Computed values

CoRu₃Sc₄ in I4/mmm, tetragonal, (100) facet, 6.7 Å film
functional: hybrid DFT (HSE06)
calculated E_g: 0.0 eV

FeBi₂F₈ in C2/m, monoclinic
functional: hybrid DFT (HSE06)
calculated E_g: 3.4 eV

FeCl₃F₄ in P1̄, triclinic
functional: r2SCAN+U+rVV10
calculated E_g: 0.0 eV

GaCuK₂S₃ in C2/m, monoclinic
functional: r2SCANh
calculated E_g: 3.4 eV

Zr₅Si₄ in R3̄m, rhombohedral, +2.25% biaxial strain in the (0001) plane, other dimensions held
functional: DFT (r2SCAN)
calculated E_g: 0.0 eV

PbSn₃Nb₂ in Fdd2, orthorhombic
functional: hybrid DFT (HSE06)
calculated E_g: 0.0 eV

Nb₂InLuO₈ in Cm, monoclinic
functional: rev-vdW-DF2
calculated E_g: 3.4 eV

Mg2Y3Sn in P-3m1, +2.4% biaxial strain in the (0001) plane
functional: DFT-PBEsol
calculated E_g: 0.0 eV

Sc2MgIr in P4/mmm
functional: DFT (r2SCAN)
calculated E_g: 0.0 eV

Cu₁₀SrO₆ in Pnna, orthorhombic
functional: r2SCAN+U
calculated E_g: 1.2 eV

BAl₃N₃Sb in P3m1, trigonal
functional: hybrid DFT (HSE06)
calculated E_g: 0.0 eV

InS in F4̄3m, cubic, at 1.5 GPa
functional: hybrid DFT (HSE06)
calculated E_g: 0.0 eV
measured: InS (orthorhombic, Pnnm) at ambient pressure: band gap = 1.9 eV

HgGeF6 in R-3
functional: PBE0
calculated E_g: 5.6 eV

MgSnCd₂O₄ in Imm2, orthorhombic
functional: DFT (LDA)
remark: doubtful: it relaxed to a cell whose proportions differ from the given one's by over 8%
calculated E_g: 0.0 eV

Zn3CdO2S2 in C2
functional: hybrid DFT (HSE06)
calculated E_g: 2.1 eV

ordered GaAs₀.₅Sb₀.₅ in R3m, rhombohedral, +2% biaxial strain in the (10-10) plane
functional: DFT (LDA)
calculated E_g: 0.0 eV
measured: unstrained GaAs0.5Sb0.5 (alloy, F-43m): band gap = 0.81 eV

Zn₅Be₂S₇ in R3m, rhombohedral
functional: GW (G₀W₀@r2SCAN)
calculated E_g: 4.0 eV

NbURbO₆ in Imma, orthorhombic
functional: hybrid DFT (HSE06)
calculated E_g: 3.4 eV

C₂₆H₁₈F₈N₄O₈ in P1̄, triclinic
functional: hybrid DFT (HSE06)
calculated E_g: 4.3 eV

ordered Mg₀.₂₅Zn₀.₇₅Se₀.₅Te₀.₅ in P3m1, trigonal, on the lattice of CdZn3Se2Te2
functional: evGW0@r2SCAN
calculated E_g: 1.8 eV

ordered Sc₀.₅Al₀.₅N in P4mm, tetragonal
functional: M06-SX
calculated E_g: 1.7 eV

Ba₃P₆O₆N₈ in P3̄, trigonal
functional: hybrid DFT (HSE06)
calculated E_g: 6.0 eV

CsZn2BO3Cl2 in R32, -0.5% biaxial strain in the (0001) plane
functional: DFT-PBEsol
calculated E_g: 3.9 eV

IrRhFe₃ in Cmcm, orthorhombic
functional: DFT (r2SCAN)
calculated E_g: 0.0 eV